## GdBi2 (space group C2/m, no. 12)
r2SCAN results
cell volume (Z = 4): 363.5 Å³

## GaAs
PBEsol results
cell volume (8 atoms): 181.4 Å³
volume per atom: 22.67 Å³